Calculated properties

A-type O3Pr2, valence-band holes by r²SCAN with spin–orbit coupling -> Seebeck coefficient α for a doping density of 1e+18/cm³ at 900 K 907 μV/K, Seebeck coefficient α for a doping density of 1e+19/cm³ at 900 K 709 μV/K, Seebeck coefficient α for a doping density of 1e+20/cm³ at 900 K 510 μV/K, Seebeck coefficient α for a doping density of 1e+21/cm³ at 900 K 314 μV/K
CdP2Si chalcopyrite, +1.5% biaxial strain in the (001) plane, other dimensions held by OFR2 -> electron band mass 0.36 mₑ
K4OI2 (space group I4/mmm) by r²SCAN+rVV10 -> atomic volume 33.6 Å³ per atom
tetragonal Ta3B2(100)/orthorhombic RuP2(001) junction by r²SCAN+rVV10 (remark: this method failed a lab check: work of separation) -> work of separation per unit area 4.39 J/m²
monoclinic Li2NpPuS4 (space group P2/m, monoclinic) by DFT-HSE06 -> calculated bandgap 1.07 eV
MgAs2Te4 (space group R-3m) by vdW-DF-cx -> atomic volume 27.2 Å³ per atom
non-crystalline Si21B35C44 (2.629 g/cm3) by r²SCAN+rVV10 (remark: a learned potential made the glass; this method failed its lab check; its conductivities tend to be low) -> kAF (T = 100 K) 0.500 W/m·K, kAF (T = 150 K) 0.849 W/m·K, kAF (T = 200 K) 1.13 W/m·K, kAF (T = 250 K) 1.34 W/m·K, kAF (T = 400 K) 1.72 W/m·K, kAF (T = 500 K) 1.85 W/m·K
tetragonal Br5ClCs2Tc (space group I4mm, tetragonal) by r²SCAN+rVV10 -> electron DOS effective mass 3.5 mₑ, NC (300 K) 1.6e+20 cm^-3, spacing of the two lowest conduction bands in the spin channel of the CBM 0.04 eV, effective mass of holes 2.4 mₑ, valence-band density-of-states effective mass 5.0 mₑ, VB effective density of states at 300 K 2.8e+20 cm^-3
rhombohedral AsCdO4Rb (space group R-3, rhombohedral) by DFT-HSE06 -> calculated direct gap Eg^dir 4.25 eV, calculated band gap with SOC 4.11 eV
tetragonal Ge4La2MnNi3 (space group P-4m2, tetragonal), In_Ge (site 1 of 3), 1 in 16 by PET-OMat-S (machine-learned potential) -> substitution energy 0.91 eV
orthorhombic Cs6Po2Se (space group Immm, orthorhombic) by r²SCAN+rVV10 -> ⟨q_Bader⟩(Cs) 0.73 e, ⟨q_Bader⟩(Po) -1.43 e, ⟨q_Bader⟩(Se) -1.50 e
orthorhombic Ag2PSe3 (space group P212121, orthorhombic), O_Se, site 4a at 0.24 0.2 0.79 by r²SCAN with HSE06 band edges -> PL band width W(300 K) for hole capture by the -2 state 0.35 eV